First-principles data

With PBEsol+DMFT, we obtain for the manganese molybdenum nitride Mn$_2$MoN in P-6m2, #187 an electronic heat capacity coefficient γ of 25.012 mJ/(mol K²). Calculations on VPd in Pnma with PBEsol+DMFT yield an electronic heat capacity coefficient γ of 13.526 mJ/(mol K²). With PBEsol+DMFT, we obtain for L12 TiCo3 in Pm-3m (+0.75% uniaxial strain along [111]) an electronic heat capacity coefficient γ of 22.940 mJ/(mol K²). With PBEsol+DMFT, we obtain for the (100) surface of YCoRuGe2 in I-4m2 (6.1 Å film) an electronic heat capacity coefficient γ of 17.065 mJ/(mol K²).